DFT results

Task: estimate the DFT (r2SCAN) result for InKCl3F [P-6].
Answer: unit cell volume (Z = 1) 183.3 Å³

Q: What does DFT (r2SCAN) give for Na2H5B [Pmc2_1]?
A: The unit cell volume is 184.5 Å³ and the number of atoms in the cell is 16.

Task: estimate the DFT (r2SCAN) result for RhHfGe [P-62m].
Answer: unit cell volume 146.3 Å³, number of atoms in the cell 9 and volume per atom 16.25 Å³

Q: What does PET-OMAD-S (machine-learned potential) give for SrZn2InGe [I4mm]?
A: The unit cell volume is 214.6 Å³ and the number of formula units Z is 2.

Task: estimate the DFT (r2SCAN) result for Lu2TlC [P63/mmc].
Answer: unit cell volume 167.9 Å³, number of atoms in the cell 8 and volume per atom 20.99 Å³

Task: estimate the DFT (PBEsol) result for NaMnSb [P4/nmm] (remark: not the ground state).
Answer: unit cell volume 137.9 Å³ and number of atoms in the cell 6

Q: What does DFT (PBEsol) give for W2B (ditungsten boride) [Pbcn]?
A: The unit cell volume is 154.9 Å³ and the number of atoms in the cell is 12.

Q: What does DFT (PBEsol) give for hexagonal tungsten carbide?
A: The unit cell volume (2 atoms) is 20.58 Å³.

Task: estimate the r2SCAN+U result for Cs4Mo2O7(O2) [P1].
Answer: unit cell volume 1347 Å³ and number of atoms in the cell 60

Q: What does DFT (PBE) give for SnO2 (stannic oxide) [P3_221]?
A: The unit cell volume is 164.8 Å³, the number of formula units Z is 3 and the volume per atom is 18.31 Å³.

Q: What does DFT (PBE) give for Nb2CoC2 [P4/mbm]?
A: The unit cell volume (10 atoms) is 107.1 Å³ and the volume per atom is 10.71 Å³.

Task: estimate the hybrid DFT (HSE06) result for Cu3AgCl4 [I-42m].
Answer: unit cell volume (Z = 2) 349.7 Å³

Task: estimate the DFT (r2SCAN) result for Cu2Ca2S3 [P6_3/mmc].
Answer: unit cell volume (Z = 2) 263.6 Å³

Task: estimate the DFT (PBEsol) result for CaB2SnO6 [R-3].
Answer: unit cell volume (hexagonal axes, Z = 3) 330.8 Å³

Task: estimate the DFT (r2SCAN) result for PdCs2F4 [I4/mmm].
Answer: unit cell volume (14 atoms) 281.8 Å³

Q: What does r2SCAN+U give for Mn2CoF6 [Immm]?
A: The unit cell volume (18 atoms) is 200.3 Å³.

Task: estimate the MACE-MPA-0 (machine-learned potential) result for Fe2La [Fd-3m].
Answer: unit cell volume 414.0 Å³ and number of formula units Z 8

Task: estimate the PET-MAD-S 1.6 (machine-learned potential) result for Rb2AcYS4 [P2/m].
Answer: unit cell volume (Z = 1) 240.2 Å³ and volume per atom 30.03 Å³

Task: estimate the DFT (PBEsol) result for NiCo3Si8 [Pmmm].
Answer: unit cell volume 150.8 Å³, number of atoms in the cell 12 and volume per atom 12.57 Å³

Q: What does PET-MAD-S 1.6+D3(BJ) (machine-learned potential) give for monoclinic aluminium niobate?
A: The unit cell volume is 280.3 Å³ and the number of formula units Z is 4.

Q: What does DFT (r2SCAN) give for CoLa2Si [R3m]?
A: The unit cell volume (hexagonal axes) is 337.8 Å³ and the number of atoms in the cell is 12.

Q: What does r2SCAN+SOC give for ordered Zn0.25Cd0.75ZrBi [I4mm]?
A: The unit cell volume (24 atoms) is 592.9 Å³.

Task: estimate the DFT (PBEsol) result for AlIn5As6 [P-31m].
Answer: unit cell volume (Z = 1) 265.6 Å³

Q: What does DFT (PBEsol) give for Zn3CuAgLu [Amm2]?
A: The unit cell volume (12 atoms) is 192.8 Å³ and the volume per atom is 16.07 Å³.

Task: estimate the PET-OMAD-S (machine-learned potential) result for GaInAsSb [R3m].
Answer: unit cell volume (hexagonal axes) 343.0 Å³, number of formula units Z 3 and volume per atom 28.58 Å³

Q: What does DFT (r2SCAN) give for W2Ta2HfC5 [P3m1]?
A: The unit cell volume is 110.1 Å³ and the number of atoms in the cell is 10.

Task: estimate the DFT (PBEsol) result for Al2GaPdIr2Ta3 [Amm2].
Answer: unit cell volume 277.3 Å³ and number of formula units Z 2

Task: estimate the DFT (PBEsol) result for HfCr3Al2C2 [P3m1].
Answer: unit cell volume (Z = 1) 96.53 Å³

Q: What does DFT (r2SCAN) give for Zr4AsP3 [P-6m2]?
A: The unit cell volume is 152.7 Å³ and the number of formula units Z is 1.

Q: What does DFT (r2SCAN) give for Ni2Pt5Co [I4/mmm]?
A: The unit cell volume (16 atoms) is 222.1 Å³.

Task: estimate the PET-MAD-S 1.6 (machine-learned potential) result for cubic scandium mononitride.
Answer: unit cell volume 89.83 Å³ and number of atoms in the cell 8

Task: estimate the DFT (PBEsol) result for pyrochlore indium germanate.
Answer: unit cell volume 931.4 Å³ and number of formula units Z 8